Simulation summary

K3Te7 [Cmmm, no. 65]; r2SCAN; magnetic moment per formula unit 0.00 μB
Ti2InB2 [P-6m2, no. 187]; r2SCAN; total spin moment 0.00 μB/formula unit
rock-salt TmSb; r2SCAN (remark: 4f moments left out); magnetic moment 0.00 μB per formula unit
cubic perovskite LaGaO3; r2SCAN; magnetic moment 0.00 μB/formula unit
NaCu6In6 [Immm, no. 71]; r2SCAN; net magnetic moment 0.00 μB/formula unit
CoCO3 [R-3c]; AM05; net moment per formula unit 3.0 μB
Sr2AgGe [Amm2, no. 38]; r2SCAN+rVV10 (remark: the magnetic order is undecided); magnetic moment per formula unit 0.2 μB
LiC [Cmcm, no. 63]; r2SCAN; magnetic moment 0.00 μB per formula unit